Computed values

Crystal, Symmetry, Theory, Remark, Result
BaSr4Pd, C2/c, r²SCAN, -, elastic constant C11 18.2 GPa; elastic constant C12 3.9 GPa; elastic constant C13 11.2 GPa; elastic constant C22 25.1 GPa; elastic constant C23 9.1 GPa; elastic constant C33 23.1 GPa
NiPtAs4, P21/c, r²SCAN, -, elastic constant C11 304 GPa; elastic constant C12 53.0 GPa; elastic constant C13 54.0 GPa; elastic constant C22 300 GPa; elastic constant C23 52.9 GPa; elastic constant C33 301 GPa
N2O3, "P212121, #19", r2SCAN+rVV10 and r2SCAN, -, elastic constant C11 16.7 GPa; elastic constant C12 7.7 GPa; elastic constant C13 7.9 GPa; elastic constant C22 18.8 GPa; elastic constant C23 5.7 GPa; elastic constant C33 15.4 GPa
Sb4O2S3, "P-1, #2", r2SCAN+rVV10, -, elastic constant C11 76.6 GPa; elastic constant C12 6.9 GPa; elastic constant C13 12.9 GPa; elastic constant C22 40.5 GPa; elastic constant C23 14.2 GPa; elastic constant C33 15.7 GPa
Ca2CrHfO6, "P21/c, #14", r2SCAN+U, -, elastic constant C44 108 GPa; elastic constant C55 94.6 GPa; elastic constant C66 113 GPa; elastic constant C15 5.3 GPa; elastic constant C25 5.3 GPa; elastic constant C35 -6.8 GPa
La6AsSe2S3, "C2/m, #12", r2SCAN+rVV10, -, elastic constant C46 -13.7 GPa
Sc4FeIn, "C2/c, #15", r²SCAN, elastically unstable, elastic constant C46 18.0 GPa
MgNiIrSn, "I-4m2, #119", r²SCAN, -, elastic constant C11 234 GPa; elastic constant C12 99.3 GPa; elastic constant C13 144 GPa; elastic constant C33 195 GPa; elastic constant C44 90.4 GPa; elastic constant C66 83.5 GPa
Ag2Al2GeO6, "C2/m, #12", r²SCAN, -, elastic constant C44 7.1 GPa; elastic constant C55 6.5 GPa; elastic constant C66 104 GPa; elastic constant C15 0.7 GPa; elastic constant C25 -2.7 GPa; elastic constant C35 -6.4 GPa
Cu2In2TeS3, "C2, #5", r²SCAN, -, elastic constant C11 99.4 GPa; elastic constant C12 55.3 GPa; elastic constant C13 41.6 GPa; elastic constant C22 87.4 GPa; elastic constant C23 55.9 GPa; elastic constant C33 99.4 GPa
ScPd5Ga2, I4/mmm, r²SCAN, -, elastic constant C11 224 GPa; elastic constant C12 125 GPa; elastic constant C13 134 GPa; elastic constant C33 217 GPa; elastic constant C44 85.9 GPa; elastic constant C66 75.8 GPa
Ni5AuZn6, Cmmm, r²SCAN, -, elastic constant C11 226 GPa; elastic constant C12 122 GPa; elastic constant C13 145 GPa; elastic constant C22 227 GPa; elastic constant C23 142 GPa; elastic constant C33 199 GPa
Ti3V2Sb(PO4)6, "R3, #146", r2SCAN+U, -, elastic constant C15 6.2 GPa
TaFe5, "F-43m, #216", r²SCAN, -, elastic constant C11 301 GPa; elastic constant C12 122 GPa; elastic constant C44 117 GPa
Ba3Al2, "Cmmm, #65", r²SCAN, -, elastic constant C44 11.7 GPa; elastic constant C55 15.4 GPa; elastic constant C66 5.2 GPa
C15H17AgN2O2S, "P-1, #2", r2SCAN+rVV10, -, elastic constant C11 33.6 GPa; elastic constant C12 7.7 GPa; elastic constant C13 7.3 GPa; elastic constant C22 26.0 GPa; elastic constant C23 9.0 GPa; elastic constant C33 16.9 GPa
orthorhombic Li3FeF6, -, r2SCAN+U, -, elastic constant C11 85.5 GPa; elastic constant C12 40.6 GPa; elastic constant C13 33.7 GPa; elastic constant C22 110 GPa; elastic constant C23 44.4 GPa; elastic constant C33 128 GPa
VWIr6, "P-6m2, #187", r²SCAN, -, elastic constant C11 661 GPa; elastic constant C12 206 GPa; elastic constant C13 215 GPa; elastic constant C33 702 GPa; elastic constant C44 181 GPa
(H6IO6)(HSO4), "P-1, #2", r2SCAN+rVV10, -, elastic constant C45 -1.5 GPa; elastic constant C46 -0.2 GPa; elastic constant C56 -5.5 GPa
MoAl12, "Im-3, #204", r²SCAN, -, elastic constant C11 182 GPa; elastic constant C12 53.0 GPa; elastic constant C44 64.2 GPa
Ta5GaSi2, I4/mcm, r²SCAN, -, elastic constant C11 430 GPa; elastic constant C12 107 GPa; elastic constant C13 133 GPa; elastic constant C33 379 GPa; elastic constant C44 145 GPa; elastic constant C66 141 GPa
Sn4SeS3, "Pm, #6", r2SCAN+rVV10, -, elastic constant C46 0.2 GPa
Ba3YFe2O9, "P3m1, #156", r2SCAN+U, -, elastic constant C11 208 GPa; elastic constant C12 72.7 GPa; elastic constant C13 71.9 GPa; elastic constant C33 220 GPa; elastic constant C44 47.5 GPa; elastic constant C14 2.6 GPa
C9H10N2O5, "P-1, #2", r2SCAN+rVV10, -, elastic constant C11 26.0 GPa; elastic constant C12 9.9 GPa; elastic constant C13 10.2 GPa; elastic constant C22 19.4 GPa; elastic constant C23 11.8 GPa; elastic constant C33 51.6 GPa